Computed values

Compound & Symmetry & Case & Theory & Remark & Result & lab value \\
\hline
Sb2O3 & Pccn & interstitial O & DD-RSH-CAM & further charges may be stable & charge-state transition level (2−/0) referenced to the VBM 2.16 eV; charge-state transition level (2−/0) under the CBM 1.69 eV & - \\
B₄C (boron carbide) & Cm & - & DFT (r2SCAN) & in the model cell's axes, which needn't be the real crystal's & C11 522 GPa; C12 96.9 GPa; C13 92.2 GPa; C33 576 GPa; C44 216 GPa; C66 197 GPa & - \\
Sr₅Ga & P4/mmm & - & MACE-MPA-0 (machine-learned potential) & - & bulk modulus K 19 GPa & - \\
MgBr₂ (magnesium bromide) & P-3m1 & temp. 300 K & r2SCAN+rVV10 & - & cutoff frequency for 50% of the phonon heat transport in 100 nm grains 64 cm⁻¹; cutoff frequency for 90% of the phonon heat transport in 100 nm grains 119 cm⁻¹ & - \\
CdBiP & I2₁2₁2₁ & - & DFT (r2SCAN) & - & Debye temperature from elastic constants 183.4 K & - \\
Sr₄Cu₂O₇ & P2₁/c & Cu-site vacancy (V_Cu) & hybrid DFT (HSE06) & - & charge-state transition level (0/+) referenced to the VBM 0.96 eV; charge-state transition level (0/+) under the CBM 1.22 eV; charge-state transition level (−/0) referenced to the VBM 1.27 eV; charge-state transition level (−/0) under the CBM 0.90 eV & - \\
Li₃Ni₃Sn₂ & R3m & - & DFT (r2SCAN) & - & reflectance dip wavelength 400 nm; reflectance at the dip 32 % & - \\
ordered BaAu₂In₀.₅Ga₁.₅ & P-4m2 & - & DFT (r2SCAN) & - & n(Ba 5p) per atom summed over filled states 6.0; barycentre of the filled part of the Ba 5p band referenced to the Fermi energy -13.62 eV; n(Au 5d) per atom summed over filled states 9.6; barycentre of the filled part of the Au 5d band referenced to the Fermi energy -4.85 eV; n(In 5s) per atom summed over filled states 1.4; barycentre of the filled part of the In 5s band referenced to the Fermi energy -5.37 eV & - \\
Hf₃V₄N₈ & P6₃/mmc & - & DFT (r2SCAN) & - & formation energy -1.46 eV/atom & - \\
AgCOBr & Pmn2₁ & - & r2SCAN+D3(BJ) & - & volume per atom 22.0 A^3/atom & - \\
cubic CuI(110) covered by hexagonal Ni₃N(10-11) & - & - & r2SCAN+rVV10 & this method failed a lab check: work of separation & ideal work of separation 1.65 J/m^2 & - \\
RbSrF₃ (rubidium strontium fluoride) & P4/mbm & - & DFT (r2SCAN) & - & Sr NQCC (absolute value) 1.38 MHz; highest NQR transition frequency for Sr 0.230 MHz & - \\
orthorhombic InPO₄(010) deposited on hexagonal Li₃P(10-11) & - & - & r2SCAN+rVV10 with HSE06 band edges & - & hole barrier from the film into the substrate -2.78 eV; electron barrier from the substrate into the film 0.462 eV & - \\
Zn3Fe2SiS8 & Aem2 & - & DFT (r2SCAN) & - & calculated energy gap 0.78 eV & - \\
ZrNiZn₁₁ & C2/m & - & DFT (r2SCAN) & - & plasma frequency ωp 4.65 eV; rms band velocity at the Fermi level 6.46 ×10⁵ m/s; ρ0λ product 15.7 ×10⁻¹⁶ Ω m²; ωp,min 4.12 eV; largest intraband plasma frequency 5.47 eV; ρ × λ (best axis) 12.0 ×10⁻¹⁶ Ω m² & - \\
Tm₆RuO₁₂ & R-3 & - & hybrid DFT (HSE06) & 4f levels left out & calculated Eg^dir 0.94 eV & - \\
RuNO2F6 & Cmmm & at 1.5 GPa & HSE06+D3(BJ) & - & volume per atom 12.6 A^3/atom & - \\
MnFe5Al4 & Pmmm & - & DFT (r2SCAN) & - & volume per atom 12.8 A^3/atom & - \\
CaPaO₂N & I4/mcm & - & DFT (r2SCAN) & - & energy above the hull (EAH) 185 meV atom⁻¹; cohesive energy per atom 6.70 eV/atom; mass per unit volume 6.92 g cm⁻³; formation energy E_f calculated with spin–orbit coupling (SOC) -2.932 eV/atom & - \\
CuHf₃N₄ & Pm-3m & - & DFT-PBEsol & - & lowest zone-center optical phonon frequency (negative if imaginary) 87.36 cm⁻¹; λe-ph 0.396; 300 K electron mean free path 7.304 nm & - \\
Lu₂CBi & P6₃/mmc & - & DFT (r2SCAN) & - & volume per atom 20.9 A^3/atom & - \\
Cd3HgS2Se2 & R3m & +2% biaxial strain in the (10-10) plane & PET-MAD-S 1.6 (machine-learned potential) & - & lowest zone-center optical phonon frequency (negative if imaginary) 22.66 cm⁻¹ & - \\
tetragonal rubidium dihydrogen phosphate & - & - & vdW-DF2 & - & formation energy -1.82 eV/atom & formation enthalpy -1569.7 kJ/mol (298 K) \\
RbErO₂ & R-3m & electrons as charge carriers & r2SCAN + SOC & - & absolute Seebeck coefficient S(T = 300 K) at doping level N = 1e+18 cm⁻³ -527 uV/K; absolute Seebeck coefficient S(T = 300 K) at doping level N = 1e+19 cm⁻³ -330 uV/K; absolute Seebeck coefficient S(T = 300 K) at doping level N = 1e+20 cm⁻³ -148 uV/K; absolute Seebeck coefficient S(T = 300 K) at doping level N = 1e+21 cm⁻³ -39 uV/K & - \\
La₂NiP₂ & I4/mmm & (100) in-plane biaxial strain of +3% & DFT (LDA) & - & average DOS within approximately ±0.2 eV of the Fermi level 0.283 states/eV per atom; energy difference ΔE with respect to the unstrained lattice 17.17 meV atom⁻¹; ⟨σ∥⟩ (tension positive) 3.781 GPa & - \\
K₂IrBr₄F₂ & C2/m & - & hybrid DFT (HSE06) & - & calculated energy gap 1.49 eV & - \\
C₁₃H₇Cl₂F₄Hg₂NO₂ & P2₁ & - & r2SCAN+rVV10 & - & n(C 2p) per atom summed over filled states 2.7; C 2p-band center vs. VBM (occupied states) -4.57 eV; n(O 2p) per atom summed over filled states 4.4; O 2p-band center vs. VBM (occupied states) -3.33 eV; n(Cl 3p) per atom summed over filled states 5.6; Cl 3p-band center vs. VBM (occupied states) -1.76 eV & - \\
PbGe2O6 & P-31m & - & DFT (r2SCAN) & - & electron eff. mass (ab plane) 0.17 mₑ; effective electron mass in the c direction 0.13 mₑ & - \\
CuMg₂InS₄ & I-42m & N replacing S (N_S) & DD-RSH-CAM & further charges may be stable & charge-state transition level (−/0) referenced to the VBM 2.43 eV; charge-state transition level (−/0) under the CBM 0.90 eV & - \\
rhombohedral BiI3 & R-3 & interstitial Bi & r2SCAN+rVV10 with HSE06 band edges & further charges may be stable & FWHM at 300 K of the luminescence from electron capture by a centre of charge 0 0.31 eV & - \\
NbNi₂ & P6₃/mmc & (0001) in-plane biaxial strain of -1% & DFT (r2SCAN) & - & volume per atom 12.5 A^3/atom & - \\
RbKPdH₂ & I4mm & - & DFT (r2SCAN) & - & average Bader volume of Rb 28.9 Å³; average Bader volume of K 23.3 Å³; average Bader volume of Pd 31.6 Å³; average Bader volume of H 13.5 Å³ & - \\